Simulation summary

At the r2SCAN level, Zr4Ti2AgIn (space group Pm) shows a density of 6.966 g/cm³, a mean distance to the nearest neighbour of 2.767 Å, a lattice constant a of 5.442 Å, a lattice constant b of 5.485 Å, a lattice constant c of 5.457 Å and a β of the conventional cell of 90.29 °.

According to r2SCAN, Pd2VO6 (space group P42/mnm) has a Neel temperature of 7.8 K, a mean field temperature of 94 K and a Curie Weiss temperature of -84 K.

At the r2SCAN level, Zr4Nb2Au3C3 (space group C2/c) shows a computed band gap of 0.0 eV.

At the r2SCAN-L level, Mg2RuH6 (space group Fm-3m) (at 12 GPa) shows a volume of 7 Å³/atom.

According to HSE06, PdCl4 (space group C2/c) has a computed band gap of 1.8 eV.

According to r2SCAN, the (11-20) face of Zr4ZnGaC2 (space group P-6m2) (6.6 Å film) has a mean distance to the nearest neighbour of 2.261 Å, a distance between the film's outermost nuclei of 4.923 Å and a shortest distance between two atoms of 2.130 Å.

According to r2SCAN, BaB2S6 (space group Cmce) has a field gradient Vzz (Ba) of -6.53 ×10²¹ V/m², a field gradient's asymmetry (Ba) of 0.42, a quadrupole coupling size (Ba) of 37.3 MHz, a highest NQR line (Ba) of 19.2 MHz, a field gradient Vzz (B) of 0.121 ×10²¹ V/m² and a field gradient's asymmetry (B) of 0.50.

According to r2SCAN with HSE06 band edges, C_O in pseudowollastonite-type BaGeO3 (site 8f at 0.11 0.31 0.75, in the growth that favours it most) has a formation energy with Fermi level at valence band top (charge -1) of 7.70 eV and a formation energy with Fermi level at valence band top (charge -2) of 12.37 eV.

At the r2SCAN level, Na5GaO4 (space group Pbca) shows a formation energy of -1.7 eV/atom.

According to r2SCAN+rVV10, a TiAlN2 (001) [rock salt (100)]/CuS2 (100) stack has a work of separation of 2.14 J/m², a shortest distance across of 2.44 Å and a contact potential of -3.69 eV.

At the r2SCAN+rVV10 and r2SCAN level, Ag2TeSeS2 (space group Cc) (remark: signs depend on the cell's orientation) shows a piezoelectric stress coefficient (e31) of 0.56 C/m², a piezoelectric stress coefficient (e32) of 0.68 C/m², a piezoelectric stress coefficient (e33) of 0.91 C/m² and a piezoelectric stress coefficient (e35) of -0.14 C/m².

According to r2SCAN, AgNb13O33 (space group C2) has an energy above hull of 0.0 meV/atom, a cohesive energy of 6.64 eV/atom and a density of 4.62 g/cm³.

At the r2SCAN level, LaCo4Ga8 (space group I4/mmm) shows a resistivity times mean free path along worst axis of 15.7 ×10⁻¹⁶ Ω m² and a spin polarisation of current of 61 %.

According to r2SCAN, ZnGa2TeO6 (space group C2/c) has an electron mass (at 4° from c) of 0.54 m_e, an electron mass (along b) of 0.58 m_e and an electron mass (at 4° from the normal to the bc plane) of 4.3 m_e.

At the PBE0 level, CO2 (space group P42/mnm) (at 4 GPa) shows a computed smallest direct gap of 10.21 eV.

According to PBEsol, SrRhNiGa2 (space group I-4m2) has a bulk modulus of 80 GPa.